{"formula": "CdDyNi4", "sg": "No. 216", "xc": "r2SCAN", "rms displacement along one axis at 298 K (Dy) [Å]": 0.071, "rms displacement along one axis at 298 K (Ni) [Å]": 0.075, "rms displacement along one axis at 298 K (Cd) [Å]": 0.081}
{"formula": "F6Mn2Sr", "sg": "No. 162", "xc": "r²SCAN+U", "rms displacement along one axis at 298 K (Sr) [Å]": 0.104, "rms displacement along one axis at 298 K (Mn) [Å]": 0.106, "rms displacement along one axis at 298 K (F) [Å]": 0.138}